First-principles data

Calculations on (Ta<sub>2</sub>O<sub>5</sub>)<sub>0.29</sub>(Al<sub>2</sub>O<sub>3</sub>)<sub>0.237</sub>(HfO<sub>2</sub>)<sub>0.473</sub> glass with r2SCAN+rVV10 (remark: a learned potential made the glass) yield a density of 7.10 g/cm3.
Calculations on Na4Sc3InSi8O24 in P2 with DFT-r2SCAN yield a density of 3.44 g/cm3, an E<sub>compound</sub> − E<sub>competing</sub> phases of 1 meV/atom and a cohesion energy of 6.14 eV atom⁻¹.
With r2SCAN+rVV10, we obtain for Ge<sub>23</sub>Sb<sub>38</sub>S<sub>39</sub> glass (remark: a learned potential made the glass) a density of 4.60 g/cm3.
With DFT-r2SCAN, we obtain for BaBiO<sub>3</sub> (barium bismuthate) in Pm-3m, #221 a density of 7.83 g/cm3, an E<sub>compound</sub> − E<sub>competing</sub> phases of 28 meV/atom, a cohesion energy of 4.51 eV atom⁻¹ and a DOS at the Fermi level of 0.16 per eV per atom. As measured, BaBiO3 (orthorhombic) has a density of 7.88 g/cm³.
Calculations on NiPdP4 in P-1 with r2SCAN+rVV10 yield a density of 5.13 g/cm3, an E<sub>compound</sub> − E<sub>competing</sub> phases of 27 meV/atom and a cohesion energy of 4.37 eV atom⁻¹.
Calculations on Ca<sub>2</sub>YSe<sub>3</sub> in P-3m1, #164 with DFT-r2SCAN yield a density of 4.47 g/cm3, an E<sub>compound</sub> − E<sub>competing</sub> phases of 11 meV/atom and a DOS at the Fermi level of 0.23 per eV per atom.
Calculations on non-crystalline Fe<sub>62</sub>Mo<sub>10</sub>W<sub>8</sub>B<sub>20</sub> with DFT-r2SCAN (remark: a learned potential made the glass) yield a density of 8.99 g/cm3.
With DFT-r2SCAN, we obtain for YIn2N3 in Pnma a density of 6.20 g/cm3, an E<sub>compound</sub> − E<sub>competing</sub> phases of 114 meV/atom and a cohesion energy of 4.49 eV atom⁻¹.
With r2SCAN+rVV10, we obtain for Ge<sub>35</sub>Te<sub>35</sub>Se<sub>30</sub> glass (remark: a learned potential made the glass) a density of 4.93 g/cm3.
With DFT-r2SCAN, we obtain for Mg<sub>3</sub>Ru<sub>2</sub>In<sub>5</sub> in Cm, #8 a density of 5.98 g/cm3, an E<sub>compound</sub> − E<sub>competing</sub> phases of 34 meV/atom, a cohesion energy of 3.13 eV atom⁻¹ and a DOS at the Fermi level of 0.44 per eV per atom.
With r2SCAN+rVV10, we obtain for Ge<sub>23</sub>Si<sub>25</sub>Te<sub>52</sub> glass (remark: a learned potential made the glass) a density of 4.705 g/cm3, a Young modulus of 26.028 GPa, an average atomic coordination of 2.957, a mean bond length ⟨d⟩ of 2.577 angstrom and a per-atom formation energy of 0.059 eV atom⁻¹.
With DFT-r2SCAN, we obtain for Sr<sub>2</sub>PN in Cm, #8 a density of 3.414 g/cm3, an average distance from each atom to its closest neighbor of 2.404 angstrom, a lattice parameter a of 15.30 angstrom, a unit-cell edge length b of 3.842 angstrom, a lattice parameter c of 7.309 angstrom and a lattice angle β of the conventional cell of 94.31 degrees.
Calculations on HfTe4 in P4/mcc with r2SCAN+rVV10 yield a density of 7.31 g/cm3, an E<sub>compound</sub> − E<sub>competing</sub> phases of 20 meV/atom, a cohesion energy of 3.92 eV atom⁻¹ and a DOS at the Fermi level of 0.20 per eV per atom.
With DFT-r2SCAN, we obtain for Sc<sub>2</sub>PtIn in Fm-3m, #225 a density of 8.38 g/cm3, an E<sub>compound</sub> − E<sub>competing</sub> phases of 124 meV/atom, a cohesion energy of 4.88 eV atom⁻¹ and a DOS at the Fermi level of 0.56 per eV per atom.
With r2SCAN+rVV10, we obtain for (ZrO<sub>2</sub>)<sub>0.59</sub>(HfO<sub>2</sub>)<sub>0.35</sub>(TiO<sub>2</sub>)<sub>0.06</sub> glass (remark: a learned potential made the glass) a density of 6.714 g/cm3, a Young modulus of 134.027 GPa, an average cation CN of 6.394, a mean bond length ⟨d⟩ of 2.109 angstrom and a per-atom formation energy of -3.651 eV atom⁻¹.
Calculations on Cu<sub>3</sub>Mo<sub>2</sub>O<sub>9</sub> in P-1, #2 with r2SCAN+U yield a density of 4.66 g/cm3 and an E<sub>compound</sub> − E<sub>competing</sub> phases of 5 meV/atom.
Calculations on Tl<sub>4</sub>SnTe<sub>2</sub>Se in I4/mcm, #140 with r2SCAN+rVV10 yield a density of 8.71 g/cm3, an E<sub>compound</sub> − E<sub>competing</sub> phases of 41 meV/atom, a cohesion energy of 2.91 eV atom⁻¹ and a DOS at the Fermi level of 0.01 per eV per atom.
With r2SCAN+rVV10, we obtain for As<sub>28</sub>Se<sub>21</sub>S<sub>51</sub> glass (remark: a learned potential made the glass) a density of 3.25 g/cm3.
With DFT-r2SCAN, we obtain for Hf<sub>3</sub>Zr<sub>3</sub>FeGa<sub>2</sub> in P-62m, #189 a density of 9.45 g/cm3.
Calculations on non-crystalline Mo<sub>70</sub>Co<sub>30</sub> (at.%) with DFT-r2SCAN (remark: a learned potential made the glass; some cells are partly ordered) yield a density of 9.81 g/cm3.
Calculations on amorphous In58Ga19Sn16Ge7 oxide with r2SCAN+rVV10 (remark: a learned potential made the glass) yield a density of 6.367 g/cm3, a Young modulus of 107.344 GPa, an average cation CN of 5.428, a mean bond length ⟨d⟩ of 2.077 angstrom and a per-atom formation energy of -1.815 eV atom⁻¹.
With DFT-PBEsol, we obtain for L10-ordered MnGa (remark: not the ground state) a density of 8.083 g/cm3, an average distance from each atom to its closest neighbor of 2.570 angstrom, a lattice parameter a of 2.786 angstrom, a lattice parameter c of 3.299 angstrom and a mean Ga-site bond distance (CN = 12) of 2.642 angstrom.
With DFT-r2SCAN, we obtain for MnFeB<sub>2</sub> in Pmc2<sub>1</sub>, #26 a density of 6.61 g/cm3, an E<sub>compound</sub> − E<sub>competing</sub> phases of 18 meV/atom, a cohesion energy of 5.44 eV atom⁻¹ and a DOS at the Fermi level of 0.47 per eV per atom.
Calculations on non-crystalline Fe<sub>62</sub>Ta<sub>6</sub>B<sub>32</sub> with DFT-r2SCAN (remark: a learned potential made the glass) yield a density of 8.064 g/cm3 and a per-atom formation energy of -0.043 eV atom⁻¹.
Calculations on Y<sub>2</sub>TaS<sub>5</sub> in R-3m, #166 with r2SCAN+rVV10 yield a density of 4.60 g/cm3, an E<sub>compound</sub> − E<sub>competing</sub> phases of 227 meV/atom, a cohesion energy of 5.79 eV atom⁻¹ and a DOS at the Fermi level of 0.16 per eV per atom.
With r2SCAN+rVV10, we obtain for CuGeP in Cc, #9 a density of 5.36 g/cm3, an E<sub>compound</sub> − E<sub>competing</sub> phases of 111 meV/atom, a cohesion energy of 3.90 eV atom⁻¹ and a DOS at the Fermi level of 0.07 per eV per atom.
Calculations on Sc4AsSe3 in R-3m with DFT-r2SCAN yield a density of 4.93 g/cm3, an E<sub>compound</sub> − E<sub>competing</sub> phases of 23 meV/atom, a cohesion energy of 5.10 eV atom⁻¹ and a DOS at the Fermi level of 0.47 per eV per atom.
With DFT-r2SCAN, we obtain for Hf<sub>3</sub>TiCN<sub>3</sub> in Pm-3m, #221 a density of 11.61 g/cm3, an average distance from each atom to its closest neighbor of 2.251 angstrom, a lattice parameter a of 4.501 angstrom and a mean Ti-site bond distance (CN = 6) of 2.251 angstrom.
Calculations on HgAsP in Pna2<sub>1</sub>, #33 with DFT-r2SCAN yield a density of 6.76 g/cm3 and a cohesion energy of 2.21 eV atom⁻¹.
Calculations on rhombohedral antimony with rev-vdW-DF2 yield a density of 6.45 g/cm3 and a DOS at the Fermi level of 0.08 per eV per atom. Experiment gives Sb (R-3m) a density of 6.68 g/cm³ (grey, 293 K).
Calculations on RhBr<sub>3</sub> (rhodium(III) bromide) in Pnma, #62 with r2SCAN+U+rVV10 yield a density of 5.20 g/cm3 and an E<sub>compound</sub> − E<sub>competing</sub> phases of 55 meV/atom. Experimentally, RhBr3 (monoclinic, C2/m) has a density of 5.56 g/cm³.
With DFT-r2SCAN, we obtain for K<sub>2</sub>RhF<sub>6</sub> (potassium hexafluororhodate(IV)) in P-3m1, #164 (remark: elastically unstable) a density of 3.76 g/cm3.